Simulation summary

[r²SCAN+rVV10] orthorhombic PbCdSiS4 [P212121]: cell volume per atom = 24.1 Å3/atom
[r²SCAN] tetragonal Sc2VInC [P4/mmm]: cell volume per atom = 17.1 Å3/atom